Calculated properties

Task: estimate the r²SCAN result for Ga5Mg6Sn (space group Immm, no. 71).
Answer: hull distance 78 meV/atom, cohesive energy 2.42 eV/atom, DOS at E_F 0.32 per eV per atom, bare Sommerfeld coefficient 8.9 mJ/(mol K²), crystallographic density D_x 4.41 g/cm³ and DFT+SOC formation energy -0.111 eV/atom

Q: What does PBEsol+DMFT give for Sr2Ni2Al (space group Immm)?
A: The γ_el is 5.235 mJ/(mol K²).

Task: estimate the r²SCAN result for Al5Cu5Sc2 (space group Pmmm, no. 47).
Answer: hull distance 24 meV/atom, cohesive energy 4.19 eV/atom, DOS at E_F 0.31 per eV per atom, bare Sommerfeld coefficient 8.8 mJ/(mol K²) and crystallographic density D_x 4.96 g/cm³

Q: What does PBEsol+DMFT give for β1-Ni3Si (+3.6% shear strain between [110] and [001])?
A: The γ_el is 7.124 mJ/(mol K²).